We ran DFT-r2SCAN on interstitial boron (B$_{i}$) in cadmium zinc oxide (Cd$_4$ZnO$_5$) (space group R3m, no. 160) and found that its relaxation volume Ω$_{rel}$ of an interstitial boron atom is 9.5 Å³ and its change in total magnetic moment of the cell on adding one B atom is 0.00 μ_B. When interstitial B in Ba2Zn2P3 (space group C2/m) is calculated with r2SCAN+rVV10, the relaxation volume Ω$_{rel}$ of an interstitial boron atom is 20.2 Å³ and the change in total magnetic moment of the cell on adding one B atom is 0.00 μ_B.